DFT results

When Cs6Gd4O9 in P-3 is calculated with r²SCAN, the unit cell volume is 452.2 Å³, the number of formula units Z is 1 and the volume per atom is 23.80 Å³.